Calculated properties

Sr2Ir3Ga (R-3m) | r2SCAN meta-GGA | magnetic moment: 0.00 μB/formula unit
Ga4SbAs3 (I-42m, No. 121) | r2SCAN+rVV10 | magnetic moment: 0.00 μB/formula unit
Cu2NiAsS4 (I-42m, No. 121) | r2SCAN meta-GGA | magnetic moment: 0.00 μB/formula unit
La2NiPt4Sn3 (P-4m2) | r2SCAN meta-GGA | magnetic moment: 0.23 μB/formula unit
PtNi4 (C2/m, No. 12) | DFT (PBE) (remark: another spin order may be lower) | magnetic moment: 2.97 μB/formula unit
LiMgMn2S4 (Imma, No. 74) | r2SCAN meta-GGA (remark: the magnetic order is undecided) | magnetic moment: 0.00 μB/formula unit
LiTm2Rh3 (P-3m1, No. 164) | r2SCAN meta-GGA (remark: 4f moments left out) | magnetic moment: 0.00 μB/formula unit
HfTi2Nb4 (R-3m) | r2SCAN meta-GGA (remark: the magnetic order is undecided) | magnetic moment: 0.88 μB/formula unit